PET-MAD-S 1.6 (machine-learned potential) run on Al5Co2 (C2/m) finished: unit cell volume = 187.8 Å³, number of formula units Z = 2
EAM (force field) run on 4H-gold (P6_3/mmc) finished: unit cell volume (4 atoms) = 68.03 Å³, volume per atom = 17.01 Å³
GGA-PBE run on AuAsTe2 (P3m1) finished: unit cell volume = 131.5 Å³, number of formula units Z = 1
r²SCAN run on Pd6Ba4Sb17 (I-43m) finished: unit cell volume (54 atoms) = 1680 Å³
GGA-PBE run on simple cubic arsenic finished: unit cell volume (1 atom) = 20.46 Å³
GFN1-xTB (tight binding) run on AlInP2 (P3m1) finished: unit cell volume = 95.25 Å³, number of atoms in the cell = 4
GGA-PBEsol run on Cd3BeS2Te2 (R3m) finished: unit cell volume (hexagonal axes, Z = 3) = 628.4 Å³
r2SCAN+rVV10 run on CaCsP3O9 (Pnma) finished: unit cell volume = 940.2 Å³, number of formula units Z = 4
PET-OMat-S (machine-learned potential) run on LaCsSSe (R3m) finished: unit cell volume (hexagonal axes) = 418.9 Å³, number of atoms in the cell = 12
rev-vdW-DF2 run on 2H-tungsten diselenide finished: unit cell volume = 123.7 Å³, number of atoms in the cell = 6, volume per atom = 20.61 Å³
LAK run on α-manganese sulfate finished: unit cell volume (24 atoms) = 292.3 Å³
MACE-MPA-0 (machine-learned potential) run on PbSnBaO3 (Cc) finished: unit cell volume = 544.6 Å³, number of atoms in the cell = 24
r2SCAN+D3(BJ) run on Bi2BaO4 (R-3m) finished: unit cell volume (hexagonal axes) = 426.6 Å³, number of formula units Z = 3
MS-B86bl run on Zr3Sn (I4/mmm) finished: unit cell volume (8 atoms) = 179.6 Å³
r2SCAN+rVV10 run on GeSb2Se4 (R-3m) finished: unit cell volume (hexagonal axes) = 539.9 Å³, number of atoms in the cell = 21
r²SCAN run on Pb2RhRuBa2 (P-4m2) finished: unit cell volume = 179.2 Å³, number of atoms in the cell = 6
GGA-PBE run on TaNbC2 (R-3m) finished: unit cell volume (hexagonal axes) = 135.0 Å³, number of formula units Z = 3
revPBE run on β-GaS (P63/mmc) (remark: it relaxed far from the starting structure) finished: unit cell volume (8 atoms) = 240.2 Å³
rigid-ion Morse (force field) run on tetragonal γ-lithium aluminate finished: unit cell volume (16 atoms) = 160.3 Å³
GGA-PBEsol run on Mn2Cu3Ge (P63/mmc) (remark: not the ground state) finished: unit cell volume (Z = 2) = 154.0 Å³
r²SCAN run on ZrRhNiIn (F-43m) finished: unit cell volume (16 atoms) = 261.0 Å³, volume per atom = 16.31 Å³
r²SCAN run on CaCu5-type Co5Th finished: unit cell volume (Z = 1) = 84.78 Å³
LDA run on AgNa3O (Pm-3m) finished: unit cell volume (Z = 1) = 90.73 Å³
PET-OMAD-S (machine-learned potential) run on PdCuNiSn (F-43m) finished: unit cell volume = 225.6 Å³, number of formula units Z = 4